Computed values

* Mn3SnBr8 [R-3m, rhombohedral]: r²SCAN+U+rVV10 mean atoms-in-molecules (AIM) charge on Mn 1.35 e, mean atoms-in-molecules (AIM) charge on Sn 1.18 e, mean atoms-in-molecules (AIM) charge on Br -0.66 e
* Mg4Cu2Zn3 [C2/m, monoclinic]: r2SCAN meta-GGA modulus of rigidity 33.3 GPa, modulus of elasticity in tension 85.4 GPa, Poisson ratio (ν) 0.28, density 4.63 g/cc, B 63.7 GPa, A_U 0.96
* SrIrCu [Imma, orthorhombic]: r2SCAN meta-GGA principal component of the electric field gradient at the strontium site -3.26 ×10²¹ V/m², strontium electric field gradient (EFG) asymmetry parameter 0.96, magnitude of e²qQ/h at the Sr site 24.0 MHz, highest-frequency Sr NQR line 3.69 MHz, principal component of the electric field gradient at the copper site -6.87 ×10²¹ V/m², copper electric field gradient (EFG) asymmetry parameter 0.16
* BaLaTe4 [C2/m]: r²SCAN+rVV10 Ba 5p PDOS per atom integrated over occupied states 6.0, mean energy of the filled barium 5p states measured from the Fermi level -12.82 eV, La 5d PDOS per atom integrated over occupied states 2.0, La 4f PDOS per atom integrated over occupied states 0.2, mean energy of the filled lanthanum 4f states measured from the Fermi level -1.09 eV, Te 5s PDOS per atom integrated over occupied states 1.8
* Y2FePuO8 [Cmmm]: r²SCAN+U convex hull distance ΔE_hull 151 meV/atom, density 6.16 g/cc, formation enthalpy with spin-orbit coupling -2.908 eV per atom
* C4H20Cl4CoN2O4 [P-1, triclinic]: r²SCAN+U+rVV10 principal component of the electric field gradient at the nitrogen site 1.62 ×10²¹ V/m², nitrogen electric field gradient (EFG) asymmetry parameter 0.67, magnitude of e²qQ/h at the N site 0.803 MHz, highest-frequency N NQR line 0.737 MHz, principal component of the electric field gradient at the cobalt site -11.1 ×10²¹ V/m², cobalt electric field gradient (EFG) asymmetry parameter 0.63
* 2H-tungsten(IV) selenide [P6_3/mmc, hexagonal], B_{W} defect: HSE06 hybrid DFT (remark: further charges may be stable) E(−/0) - E_VBM 0.62 eV, E_CBM - E(−/0) 0.90 eV
* Ca2LaTaO6 [R-3, rhombohedral]: r²SCAN+SOC r2SCAN band gap with spin-orbit coupling 4.29 eV
* HgZnI2 [Cmme, orthorhombic]: r²SCAN+rVV10 convex hull distance ΔE_hull 101 meV/atom, cohesive energy E_c 1.74 eV per atom, density 5.88 g/cc, formation enthalpy with spin-orbit coupling -0.370 eV per atom
* PbSn2Se3 [Immm, orthorhombic]: mBJ (remark: doubtful: the gap is so narrow that the bands may be crossed or inverted) theoretical bandgap energy 0.1 eV
* CaPaSb2 [R-3m, rhombohedral]: r2SCAN meta-GGA (remark: the magnetic order is undecided) largest atomic magnetic moment 1.04 μ_B, spontaneous magnetization 0.00 T, magnitude of the spin polarisation P at the Fermi energy 0.00 %, FM stabilisation energy against the most favourable competing order -1 meV per magnetic atom
* InSnTe [R-3m, rhombohedral]: DFT-LDA cell volume per atom 34 Å³ per atom